Simulation summary

compound & symmetry & case & functional & result \\
\hline
Ti6Ge5 & Ibam & - & r2SCAN & ρ(300 K) for 8 nm × 8 nm wire (r2SCAN, SOC-corrected where applicable) 101.8 μΩ·cm; electron Drude lifetime τ$_{D}$ at room temperature from r2SCAN, with spin–orbit correction if any 6.7 fs; phonon contribution to the resistivity at 77 K from Ziman's formula with the r2SCAN functional and any spin-orbit coupling (SOC) correction 23.45 μΩ·cm; plasma energy ħω_p calculated with r2SCAN, including any SOC shift 2.05 eV; phonon-limited TCR at room temperature (r2SCAN, including any SOC correction) 0.373 % per K; ratio of the resistivity along the least conductive direction to that along the most conductive 5.20 \\
Cr3Tc2C4 & P63/mmc & - & r2SCAN & ρ(300 K) for 8 nm × 8 nm wire (r2SCAN, SOC-corrected where applicable) 16.3 μΩ·cm; electron Drude lifetime τ$_{D}$ at room temperature from r2SCAN, with spin–orbit correction if any 19.4 fs; phonon contribution to the resistivity at 77 K from Ziman's formula with the r2SCAN functional and any spin-orbit coupling (SOC) correction 0.55 μΩ·cm; plasma energy ħω_p calculated with r2SCAN, including any SOC shift 4.39 eV; temperature coefficient of resistivity (TCR) due to electron-phonon scattering at room temperature 0.507 % per K; r2SCAN electrical resistivity anisotropy ratio (max/min, including any SOC correction) 1.14 \\
tetragonal Ca-Er-Pd compound Ca₃ErPd₄ & P4/mmm & - & r2SCAN & ρ(300 K) for 8 nm × 8 nm wire (r2SCAN, SOC-corrected where applicable) 14.9 μΩ·cm; electron Drude lifetime τ$_{D}$ at room temperature from r2SCAN, with spin–orbit correction if any 22.9 fs; phonon contribution to the resistivity at 77 K from Ziman's formula with the r2SCAN functional and any spin-orbit coupling (SOC) correction 1.96 μΩ·cm; plasma energy ħω_p (r2SCAN) 4.85 eV; phonon-limited TCR at room temperature (r2SCAN, including any SOC correction) 0.343 % per K; r2SCAN electrical resistivity anisotropy ratio (max/min, including any SOC correction) 1.25 \\
Mn5Si3-type Zr$_{5}$Si$_{3}$ & P6$_{3}$/mcm & - & r2SCAN & ρ(300 K) for 8 nm × 8 nm wire (r2SCAN, SOC-corrected where applicable) 34.0 μΩ·cm; electron Drude lifetime τ$_{D}$ at room temperature from r2SCAN, with spin–orbit correction if any 16.2 fs; phonon contribution to the resistivity at 77 K from Ziman's formula with the r2SCAN functional and any spin-orbit coupling (SOC) correction 5.12 μΩ·cm; plasma energy ħω_p calculated with r2SCAN, including any SOC shift 2.80 eV; temperature coefficient of resistivity (TCR) due to electron-phonon scattering at room temperature 0.374 % per K; r2SCAN electrical resistivity anisotropy ratio (max/min, including any SOC correction) 2.03 \\
LaNiSi$_{2}$ & Cmcm & - & r2SCAN & ρ(300 K) for 8 nm × 8 nm wire (r2SCAN, SOC-corrected where applicable) 30.8 μΩ·cm; electron Drude lifetime τ$_{D}$ at room temperature from r2SCAN, with spin–orbit correction if any 11.1 fs; phonon contribution to the resistivity at 77 K from Ziman's formula with the r2SCAN functional and any spin-orbit coupling (SOC) correction 2.85 μΩ·cm; plasma energy ħω_p calculated with r2SCAN, including any SOC shift 4.32 eV; phonon-limited TCR at room temperature (r2SCAN, including any SOC correction) 0.384 % per K; r2SCAN electrical resistivity anisotropy ratio (max/min, including any SOC correction) 2.33 \\
KCu2Se2 & I4/mmm & spin-orbit: if heavy & r2SCAN & ρ(300 K) for 8 nm × 8 nm wire (r2SCAN, SOC-corrected where applicable) 48.9 μΩ·cm \\
WC-type MoP & - & - & r2SCAN & ρ(300 K) for 8 nm × 8 nm wire (r2SCAN, SOC-corrected where applicable) 17.2 μΩ·cm; electron Drude lifetime τ$_{D}$ at room temperature from r2SCAN, with spin–orbit correction if any 14.5 fs; phonon contribution to the resistivity at 77 K from Ziman's formula with the r2SCAN functional and any spin-orbit coupling (SOC) correction 0.96 μΩ·cm; plasma energy ħω_p calculated with r2SCAN, including any SOC shift 5.51 eV; phonon-limited TCR at room temperature (r2SCAN, including any SOC correction) 0.411 % per K; r2SCAN electrical resistivity anisotropy ratio (max/min, including any SOC correction) 1.38 \\